1. Ca2SiS4 (Pnma, #62), P_Si center: r2SCAN with HSE06 band edges transition level above valence band (+1/-1) 2.61 eV, transition level below conduction band (+1/-1) 1.64 eV, transition level above valence band (-1/-2) 4.13 eV, transition level below conduction band (-1/-2) 0.12 eV, transition level above valence band (-2/-3) 4.18 eV, transition level below conduction band (-2/-3) 0.07 eV
2. AlMnSi (I4mm, #107), P_Si center: r2SCAN with HSE06 band edges (remark: further charges may be stable) transition level above valence band (+1/0) 2.03 eV, transition level below conduction band (+1/0) 0.01 eV
3. Y3ONS2 (C2/m), O on S's site, site 4i at 0.22 0 0.15: DD-RSH-CAM transition level above valence band (+1/0) 0.86 eV, transition level below conduction band (+1/0) 2.94 eV
4. WSnCu6Se8 (F-43m, #216), Gd_Cu center: HSE06 hybrid DFT (remark: further charges may be stable; 4f levels left out) transition level above valence band (+2/+1) 0.40 eV, transition level below conduction band (+2/+1) 0.65 eV
5. a-Si3N4, Ni_i center, site average: r2SCAN meta-GGA (remark: the same calculation in HSE06 failed its lab check in oxides; a learned potential made the glass) transition level above valence band (+3/+2) -0.83 eV, transition level above valence band (+2/+1) 0.35 eV, transition level above valence band (+1/0) 1.39 eV
6. BN (F-43m, #216), C_N–C_B complex: HSE06 hybrid DFT transition level above valence band (+1/0) 0.10 eV, transition level below conduction band (+1/0) 5.70 eV
7. Bi2GeO5 (Cmc21, #36), v_O center, crystallographic site 8b, atomic coordinates (0.25, 0.01, 0.72): r2SCAN with HSE06 band edges (remark: further charges may be stable) transition level above valence band (+2/0) 2.61 eV, transition level below conduction band (+2/0) 1.15 eV
8. AlAgSeS (Cc, #9), Sr_Ag center: r2SCAN with HSE06 band edges transition level above valence band (+1/0) 2.64 eV, transition level below conduction band (+1/0) 0.04 eV
9. MgCdO2 (Cm), O vacancy, site 2a at 0.31 0 0.46: DD-RSH-CAM (remark: further charges may be stable) transition level above valence band (+2/0) 2.36 eV, transition level below conduction band (+2/0) 1.38 eV
10. ScAgCaS3 (P21/m, #11), v_S center, 2e (0.69, 0.25, 0.96): HSE06 hybrid DFT (remark: further charges may be stable; From another starting structure this defect rearranged the whole cell, so a lower form exists, its energies are upper limits, and its levels may be wrong) transition level above valence band (+2/0) 0.30 eV, transition level below conduction band (+2/0) 1.26 eV
11. Y4GeTe4 (C2/m, #12), Te_Ge center: HSE06 hybrid DFT (remark: further charges may be stable) transition level above valence band (+2/+1) 0.14 eV, transition level below conduction band (+2/+1) 0.03 eV, transition level above valence band (+1/0) 0.17 eV, transition level below conduction band (+1/0) 0.00 eV
12. Ir3Ta2MgSb3 (Cc, #9), Sn_Sb center, position 4a, x/a = 0.25, y/b = 0.25, z/c = 0.26: r2SCAN with HSE06 band edges transition level above valence band (0/-1) 0.04 eV, transition level below conduction band (0/-1) 1.48 eV
13. AgCaP (P-62m, #189), Er_Ca center: r2SCAN with HSE06 band edges (remark: 4f levels left out) transition level above valence band (+1/0) 0.15 eV, transition level below conduction band (+1/0) 0.01 eV
14. HfO2 (Pca21, #29), Zr_Hf–Sc_Hf complex: r2SCAN meta-GGA transition level above valence band (+1/0) -0.16 eV, transition level above valence band (0/-1) 0.07 eV
15. ZrHfO4 (Pc, #7), Al_Zr–Al_Hf complex, ordered alloy: HSE06 hybrid DFT (remark: the host may rearrange around Al_Hf–Al_Zr(0)) transition level above valence band (0/-2) 1.50 eV, transition level below conduction band (0/-2) 4.08 eV
16. Ag2GeO3 (P212121, #19), As_Ge center: r2SCAN with HSE06 band edges transition level above valence band (+1/0) 1.23 eV, transition level below conduction band (+1/0) 0.08 eV
17. In4As3P (Pmm2), interstitial H: HSE06 hybrid DFT transition level above valence band (+1/0) 0.64 eV, transition level below conduction band (+1/0) 0.00 eV
18. BaGe2O5 (Cmce), F on O's site, site 8e at 0.25 0.25 0.25: r2SCAN with HSE06 band edges transition level above valence band (+1/0) 3.88 eV, transition level below conduction band (+1/0) 0.02 eV
19. a-O-Ga (40 at.% Ga, balance O), Au_Ga center, site average: r2SCAN meta-GGA (remark: the same calculation in HSE06 failed its lab check; a learned potential made the glass) transition level above valence band (+1/0) 0.33 eV, transition level above valence band (0/-1) 1.84 eV, transition level above valence band (-1/-2) 1.89 eV, transition level above valence band (0/-2) 1.87 eV
20. CuAl3As2Se2 (P-4m2), Cu vacancy: r2SCAN with HSE06 band edges transition level above valence band (0/-1) 0.14 eV, transition level below conduction band (0/-1) 1.89 eV
21. TbErAg2Se4 (Cmm2), Ag on Tb's site: r2SCAN with HSE06 band edges (remark: 4f levels left out) transition level above valence band (0/-1) 0.02 eV, transition level below conduction band (0/-1) 1.80 eV, transition level above valence band (-1/-2) 0.10 eV, transition level below conduction band (-1/-2) 1.72 eV
22. Sr(SCN)2 (C2/c), Li on Sr's site: r2SCAN with HSE06 band edges (remark: further charges may be stable) transition level above valence band (0/-1) 1.32 eV, transition level below conduction band (0/-1) 3.69 eV
23. wurtzite AlN, v_N–Sc_Al complex: PBE0 (remark: at or just beyond a band edge in HSE06) transition level above valence band (-2/-3) 6.08 eV, transition level below conduction band (-2/-3) 0.24 eV
24. beta-Ga2Se3, Zn_Ga center, position 4a, x/a = 0, y/b = 0.09, z/c = 0: HSE06 hybrid DFT (remark: further charges may be stable) transition level above valence band (0/-1) 0.33 eV, transition level below conduction band (0/-1) 1.78 eV
25. Mg2CaAs2 (P-3m1, #164), O_As center: r2SCAN with HSE06 band edges transition level above valence band (+1/0) 1.44 eV, transition level below conduction band (+1/0) 0.47 eV, transition level above valence band (0/-1) 1.90 eV, transition level below conduction band (0/-1) 0.01 eV
26. SnZnP14 (Pnma, #62), Se_P center, 8d site (0.14, 0.05, 0.12): DD-RSH-CAM (remark: further charges may be stable) transition level above valence band (+1/-1) 1.42 eV, transition level below conduction band (+1/-1) 0.46 eV
27. BiAsO4 (P21/c, #14), Mo_As center: DD-RSH-CAM (remark: further charges may be stable) transition level above valence band (+1/-2) 4.13 eV, transition level below conduction band (+1/-2) 1.69 eV, transition level above valence band (-2/-3) 5.70 eV, transition level below conduction band (-2/-3) 0.12 eV
28. tetradymite-type Bi2Te2Se (R-3m), interstitial H: DD-RSH-CAM transition level above valence band (+1/0) 0.58 eV, transition level below conduction band (+1/0) 0.00 eV
29. B1 MgO, H_i–Ti_Mg complex: HSE06 hybrid DFT transition level above valence band (+3/+2) 2.71 eV, transition level below conduction band (+3/+2) 3.83 eV, transition level above valence band (+2/+1) 3.70 eV, transition level below conduction band (+2/+1) 2.84 eV, transition level above valence band (+1/0) 4.06 eV, transition level below conduction band (+1/0) 2.49 eV
30. Li2B6O9F2 (Cc, #9), v_F center, position 4a, x/a = 0.27, y/b = 0.36, z/c = 0.15: HSE06 hybrid DFT (remark: further charges may be stable) transition level above valence band (+1/0) 6.05 eV, transition level below conduction band (+1/0) 2.07 eV, transition level above valence band (0/-1) 7.18 eV, transition level below conduction band (0/-1) 0.94 eV
31. RbZr2(PO4)3 (R-3c), interstitial Zr: r2SCAN with HSE06 band edges (remark: further charges may be stable) transition level above valence band (+4/+3) 2.88 eV, transition level below conduction band (+4/+3) 3.45 eV, transition level above valence band (+3/+1) 4.09 eV, transition level below conduction band (+3/+1) 2.23 eV, transition level above valence band (+1/0) 6.11 eV, transition level below conduction band (+1/0) 0.21 eV
32. RbMoO3(IO3) (Pna21), interstitial Rb: DD-RSH-CAM (remark: further charges may be stable) transition level above valence band (+1/0) 4.05 eV, transition level below conduction band (+1/0) 1.08 eV